First-principles data

| Compound | Symmetry | Theory | Result |
|---|---|---|---|
| Ca2ScHfO6 | P21/c | r2SCAN | average Ca Bader charge 1.60 e; average Sc Bader charge 2.10 e; average Hf Bader charge 2.66 e; average O Bader charge -1.33 e |
| Na3PdRh3S8 | R-3m | r2SCAN | average Na Bader charge 0.86 e; average Pd Bader charge 0.57 e; average Rh Bader charge 0.64 e; average S Bader charge -0.63 e |
| MnCoB | Pmma | r2SCAN | average Mn Bader charge 0.79 e; average Co Bader charge -0.11 e; average B Bader charge -0.67 e |
| Mg4NiRh | I422 | r2SCAN | average Mg Bader charge 1.42 e; average Ni Bader charge -2.22 e; average Rh Bader charge -3.47 e |
| PaAs2 | P4/nmm | r2SCAN | average Pa Bader charge 1.83 e; average As Bader charge -0.92 e |
| Ba6ZnCo5Si6O24 | P1 | r2SCAN+U | average Ba Bader charge 1.65 e; average Zn Bader charge 1.33 e; average Co Bader charge 1.35 e; average Si Bader charge 3.30 e; average O Bader charge -1.57 e |
| Ni2AuGa | P4/mmm | r2SCAN | average Ni Bader charge 0.04 e; average Au Bader charge -0.69 e; average Ga Bader charge 0.60 e |
| C4H15NO12Si5 | P21 | r2SCAN+rVV10 | average N Bader charge -1.06 e; average H Bader charge 0.20 e; average Si Bader charge 3.35 e; average C Bader charge 0.24 e; average O Bader charge -1.64 e |
| La6As3SeS2 | C2/m | r2SCAN+rVV10 | average La Bader charge 1.63 e; average As Bader charge -1.77 e; average Se Bader charge -1.44 e; average S Bader charge -1.51 e |
| Mg2V3O8 | C2/m | r2SCAN+U | average Mg Bader charge 1.78 e; average V Bader charge 2.19 e; average O Bader charge -1.27 e |
| ScPt3Si2 | C2/m | r2SCAN | average Sc Bader charge 1.72 e; average Pt Bader charge -1.34 e; average Si Bader charge 1.14 e |
| Ca4ZnIn3 | P4/mmm | r2SCAN | average Ca Bader charge 1.30 e; average Zn Bader charge -1.28 e; average In Bader charge -1.31 e |
| K3ScCl6 | P21/c | r2SCAN+rVV10 | average K Bader charge 0.87 e; average Sc Bader charge 2.02 e; average Cl Bader charge -0.77 e |
| Ag4MgMo2Te8O24 | P1 | r2SCAN+U | average Ag Bader charge 0.67 e; average Mg Bader charge 1.77 e; average Mo Bader charge 2.66 e; average Te Bader charge 2.38 e; average O Bader charge -1.20 e |
| Sc2TaIr5B2 | P4/mbm | r2SCAN | average Sc Bader charge 1.72 e; average Ta Bader charge 1.61 e; average Ir Bader charge -1.01 e; average B Bader charge -0.01 e |
| La2PdPt3Al2 | P3m1 | r2SCAN | average La Bader charge 1.62 e; average Pd Bader charge -1.17 e; average Pt Bader charge -1.87 e; average Al Bader charge 1.76 e |